Within PBEsol, AlB2-type YB2 (P6/mmm) is found to have a cell volume V of 35.48 Å³ and a number of atoms in the cell of 3. Within r²SCAN, Sr2ZnAl2 (C2/m) is found to have a cell volume V (20 atoms) of 551.8 Å³. Within PET-OMAD-S (machine-learned potential), PbBr2 (P4_2/mnm) is found to have a cell volume V (6 atoms) of 224.8 Å³ and a volume per atom of 37.46 Å³. LaGa3O6 (Pnma) was studied in r²SCAN, where its cell volume V equals 505.6 Å³, its number of atoms in the cell equals 40 and its volume per atom equals 12.64 Å³.